Simulation summary

trigonal AgScSe2 (space group P-3m1), N(Se) defect, in the growth that favours it most by r2SCAN with HSE06 band edges → formation energy with Fermi level at valence band top (charge 0) 2.54 eV, formation energy with Fermi level at valence band top (charge -1) 2.55 eV
P-3m1 MgCl2(0001) on C2/m As2Te3(001), fit 2 by r2SCAN+rVV10 with HSE06 band edges → valence offset (film less substrate) -4.12 eV, conduction offset (film less substrate) 2.22 eV
Ac4Al3VO12 (space group Im-3m) by r2SCAN+U shifted to the HSE06 gap → refractive index at long wavelengths 1.99, electronic permittivity 3.98, refractive index at 589 nm 2.02, Abbe number 54, onset of direct absorption at 1 per μm 4.95 eV, theoretical onset above band gap 1.90 eV
trigonal PbCd2SeTe2 (space group P3m1) by rVV10 → formation energy -0.38 eV/atom
Ba3Mg8Ag3 (space group Immm) by r2SCAN → formation energy -0.09 eV/atom
triclinic ZnMn2GaO6 (space group P1) by r2SCAN+U → gap slope with pressure -11.6 meV/GPa, theoretical gap slope with log volume 2.28 eV, theoretical least direct gap slope with log volume 1.99 eV, log moment slope with log volume 0.38, hydrostatic bulk modulus 196 GPa
cubic CuCo4GaSe8 (space group F-43m) by r2SCAN → electron effective mass 0.73 m_e
tetragonal Fr2PtH4 (space group I4/mmm) by r2SCAN+rVV10 → nearest neighbours (Pt–H) 1.65 Å, nearest neighbours (Fr–H) 3.17 Å
monoclinic GeSb4S7 (space group P21/m), Ge(Sb) defect, site 2e at 0.85 0.25 0.45, in the growth that favours it most by r2SCAN+rVV10 with HSE06 band edges (remark: further charges may be stable) → formation energy with Fermi level in mid gap 0.36 eV
Al2S3 (space group R-3c), (10-11) surface, ending in S over Al, S and Al by r2SCAN → surface energy 0.65 J/m2
monoclinic hafnia, (Ca(Hf)–Si(Hf)) defect complex by PBE0 (remark: some electrons of Ca_Hf–Si_Hf(-3) may be the host's own; some electrons of Ca_Hf–Si_Hf(-4) may be the host's own; Ca_Hf–Si_Hf(-4) may not be converged) → transition level above valence band (-3/-4) 5.95 eV
fluor-topaz (Al2SiO4F2) by r2SCAN → r2SCAN gap without the coupling 6.93 eV
La3P2Se (space group Immm) by r2SCAN+rVV10 → absorption of a small sphere in water (400 to 700 nm) 8.7 μm²/μm³, absorption of a small sphere in water (700 to 1350 nm) 15 μm²/μm³
monoclinic Sr6Se5S(131) (space group C2/m), top layer Sr6Se5S, then Sr6Se5S by r2SCAN+rVV10 → outer atoms move out from slab middle (Sr) -0.07 Å, outer atoms move out from slab middle (Se) 0.04 Å, outer atoms move out from slab middle (S) -0.07 Å
orthorhombic GdScO3 (gadolinium scandate) (space group Pnma) by r2SCAN → percent change of axes for 1 percent of volume (a) 0.25, percent change of axes for 1 percent of volume (b) 0.44, percent change of axes for 1 percent of volume (c) 0.31
triclinic Ag2CrGe8Te11(1-13) (space group P1) by r2SCAN → surface energy 0.27 J/m2
monoclinic Cu2(PO4)F (space group C2/c) by r2SCAN → electrons per atom (filled shells, F 2p) 5.7, band centre from the valence band top (filled shells, F 2p) -3.95 eV
orthorhombic Ni2Si (dinickel silicide) (space group Cmcm) by r2SCAN → states at the Fermi level 0.55 per eV per atom
orthorhombic ScGe2 (scandium digermanide) (space group Cmcm), (111) facet by r2SCAN (remark: on (111), N next to Sc, H to Ge and Sc) → barrier to splitting adsorbed NH3 in r2SCAN 1.25 eV, barrier to splitting gaseous NH3 in r2SCAN 0.22 eV, transition-state energy for splitting NH3 in r2SCAN 0.221 eV
rhombohedral Li2Ca5Sc4O10 (space group R-3m) by r2SCAN → formation energy -2.96 eV/atom
NbMnPd6 (space group P4/mmm) by r2SCAN → quadrupole coupling size (Mn) 6.29 MHz, highest NQR line (Mn) 1.89 MHz
hexagonal Y2Mn12P7 (space group P-6) by r2SCAN → largest spin moment within a sphere 3.74 μB
trigonal Cs3Ag2HgCl9 (space group P-3m1) by r2SCAN+rVV10 → plasma frequency 2.12 eV, rms Fermi velocity 4.23 ×10⁵ m/s, resistivity times mean free path 50.9 ×10⁻¹⁶ Ω m², lowest plasma frequency 2.04 eV, highest plasma frequency 2.16 eV, resistivity times mean free path along best axis 50.3 ×10⁻¹⁶ Ω m²
trigonal Ba3FeBi2O9 (space group P-3m1), +6.75% shear strain between [11-20] and [1-100] by PBEsol → magnetic moment 0.23 μB/atom
Mg3Sb2 (01-11) [P-3m1] contacted by YCu5 (0001) [P6/mmm], fit 2 by r2SCAN+rVV10 with HSE06 band edges (remark: this method failed a lab check: a barrier's change between two metals on one substrate) → electron barrier 0.539 eV, hole barrier -0.0211 eV
Mg3IrO6 (space group R-3) by r2SCAN → bulk modulus 144 GPa
MnInGaAlO6 (space group P31m) by r2SCAN (remark: the magnetic order is undecided) → largest atomic moment 2.99 μB, magnetisation 0.15 T, lead of parallel spins over the best other order -163 meV per magnetic atom
rhombohedral AuGaSn2 (space group R3m) by r2SCAN → width of hyperbolic range 0.00 eV, mean interband ε2 from 800 to 2500 nm 57
rhombohedral KMo(BO3)2 (space group R-3) by HSE06 → theoretical band gap 1.68 eV
Co2AlNi2 (space group C2/m) by EAM (force field) → lowest optical phonon at the zone centre (negative if imaginary) 156.3 cm⁻¹
orthorhombic SrMg5Sn3 (space group Cmcm) by r2SCAN → mean Bader basin volume (Sr) 24.1 Å³, mean Bader basin volume (Mg) 8.2 Å³, mean Bader basin volume (Sn) 59.8 Å³
Ba4GaBi4 (space group P42/nmc) by r2SCAN+rVV10 → electrons per atom (filled shells, Ba 5p) 6.0, band centre from the Fermi level (filled shells, Ba 5p) -13.41 eV, electrons per atom (filled shells, Ga 4s) 1.2, band centre from the Fermi level (filled shells, Ga 4s) -6.21 eV, electrons per atom (filled shells, Ga 4p) 2.2, electrons per atom (filled shells, Bi 6s) 1.8